Computed values

With PBEsol, we obtain for GaCoF6 (space group R-3) a volume of the unit cell (hexagonal axes) of 284.1 Å³ and a number of formula units Z of 3. With r2SCAN, we obtain for Ta3C2S2 (space group P-3m1) a cell volume V of 110.3 Å³ and a number of formula units Z of 1.